Computed values

We ran DFT-r2SCAN on HfZrSnN [No. 187] and found that its calculated energy band gap is 0.00 eV.
When GdIr [No. 194] is calculated with DFT-PBEsol, the stiffness matrix element C12 is 70.75 GPa, the stiffness matrix element C13 is 116.5 GPa, the stiffness matrix element C33 is 183.4 GPa, the stiffness matrix element C44 is 43.54 GPa, the highest spin moment of any atom is 6.942 μ_B and the Voigt-Reuss-Hill Poisson ratio ν_VRH is 0.367.